Calculated properties

Sr5As2P6 [C2/m] by r2SCAN+rVV10 -> Vzz(As) 30.4 ×10²¹ V/m², asymmetry parameter of the electric field gradient at As 0.03, absolute value of the nuclear quadrupole coupling constant of arsenic 229 MHz, highest As NQR frequency 114 MHz